Calculated properties

1. α-beryllia: HSE06 with spin-orbit coupling, on the junction's k-mesh computed band gap of the junction material with spin-orbit coupling 9.57 eV